DFT results

compound & space group & case & functional & remark & result \\
\hline
CrCo8 & I4/mmm & - & PET-OMat-S (machine-learned potential) & - & heat of formation 0.05 eV/atom \\
C16H10Fe4O12S4 & P-1 & - & HSE06 & - & calculated minimum direct band gap 3.29 eV; calculated band gap in the presence of spin-orbit coupling 3.29 eV \\
CuRhTi6 & I4/mmm & - & r2SCAN & - & elastic constant C11 210 GPa; elastic constant C12 99.4 GPa; elastic constant C13 118 GPa; elastic constant C33 160 GPa; elastic constant C44 88.2 GPa; elastic constant C66 68.9 GPa \\
CuHfSiP & P4/nmm & - & r2SCAN & - & hafnium electric field gradient (Vzz) 5.59 ×10²¹ V/m²; hafnium electric field gradient (EFG) asymmetry parameter 0.00; absolute value of the nuclear quadrupole coupling constant of hafnium 456 MHz; highest Hf NQR frequency 97.7 MHz; copper electric field gradient (Vzz) 1.55 ×10²¹ V/m²; copper electric field gradient (EFG) asymmetry parameter 0.00 \\
Eu3ThAl8 & R3m & - & r2SCAN & - & N(EF) with SOC 0.61 per eV per atom \\
Nb3Ti3Si2 & Pmm2 & 1/1 superlattice & PET-MAD-S 1.6 (machine-learned potential) & - & maximum zone-centre phonon frequency ω_max of the modelled cell 348.5 cm⁻¹ \\
V2RuBaO8 & P-3 & - & r2SCAN & - & average net Bader charge per Ba atom 1.69 e; average net Bader charge per Ru atom 2.05 e; average net Bader charge per V atom 2.24 e; average net Bader charge per O atom -1.03 e \\
BaIrIn6 & P4/mmm & - & r2SCAN & - & real part of the dielectric function at 633 nm -0.62; ε″(633 nm) 21 \\
CaFe2O4-type Ho2BaO4 & - & - & r2SCAN & 4f moments left out & net magnetic moment μ 0.00 μB per atom \\
chalcopyrite AlCuSe2 & I-42d & Al vacancy & HSE06 & further charges may be stable & charge-state transition level (-/2-) referenced to the VBM 0.98 eV; charge-state transition level (-/2-) under the CBM 1.30 eV; charge-state transition level (2-/3-) referenced to the VBM 1.42 eV; charge-state transition level (2-/3-) under the CBM 0.86 eV \\
Am4OBr6 & P63mc & - & r2SCAN+rVV10 & - & depth of the opposite-spin VBM below the overall VBM 3.97 eV; absolute difference between majority- and minority-spin CBM energies 0.62 eV \\
Ta2Li2SeTe3 & P3m1 & pressure: 4 GPa & TASK & doubtful & orientationally averaged effective hole mass (harmonic average) 0.650 m_e \\
zinc-blende SiGe & - & +3.6% strain along [001], no Poisson relaxation & GFN1-xTB (tight binding) & - & elastic strain energy 10.20 meV atom⁻¹; tension-positive uniaxial stress 3.832 GPa \\
AgS2 & Cc & - & r2SCAN & - & heat of formation -0.01 eV/atom \\
Ba2PtO3 & Immm & electrons & HSE06 with spin–orbit coupling & - & thermopower at 300 K for a doping level of 1e+18 cm⁻³ -578 μV K⁻¹; thermopower at 300 K for a doping level of 1e+19 cm⁻³ -381 μV K⁻¹; thermopower at 300 K for a doping level of 1e+20 cm⁻³ -197 μV K⁻¹; thermopower at 300 K for a doping level of 1e+21 cm⁻³ -57 μV K⁻¹ \\
PtGe on SiGe(001) & - & - & r2SCAN & - & interfacial energy γ 0.61 J/m² \\